DFT results

r2SCAN+D3(BJ) predicts that AsH4Br (space group P4/nmm) has a unit cell volume of 161.2 Å³ and a number of formula units Z of 2. PBEsol gives ScHfPtPd (space group F$\bar{4}$3m) a unit cell volume of 280.9 Å³, a number of formula units Z of 4 and a volume per atom of 17.56 Å³.